Simulation summary

NbIr3 (111) [Pm-3m]/NdBO3 (011) [Pnma] interface
functional: r2SCAN+rVV10
shortest distance across: 2.18 Å
interface dipole: 2.56 eV

Cu3Sn (021) [Pmmn]/Bi2Te2S (0001) [R-3m] interface
functional: r2SCAN+rVV10
shortest distance across: 2.67 Å

P4/mmm CoPt(001) on F-43m SiGe(110)
functional: r2SCAN+rVV10
shortest distance across: 2.25 Å
interface dipole: -0.524 eV

TiN (100) [Fm-3m]/TlCl (110) [Pm-3m] interface
functional: r2SCAN+rVV10
shortest distance across: 2.68 Å
interface dipole: -0.313 eV

Cs (110) [Im-3m]/InN (11-20) [P6_3mc] interface
functional: r2SCAN+rVV10
shortest distance across: 2.82 Å
interface dipole: -2.11 eV

ZnGa2O4 (100) [Fd-3m]/Ba2In2O5 (100) [Ima2] interface
functional: r2SCAN+rVV10
shortest distance across: 1.97 Å

LaCu2 (0001) [P6/mmm]/Cu2CdSiS4 (010) [Pmn2_1] interface
functional: r2SCAN+rVV10
shortest distance across: 2.97 Å
interface dipole: -1.13 eV

Re (10-11) [P6_3/mmc]/SeO2 (100) [P4_2/mbc] interface
functional: r2SCAN+rVV10
shortest distance across: 1.90 Å
interface dipole: -0.99 eV